Formula & Space group & Theory & E$_{f}$ [eV per atom] \\
\hline
Y2ScInN4 & Pmmm & PBEsol & -1.37 \\
AlAsSe & P21/m & RPA@r2SCAN & -0.68 \\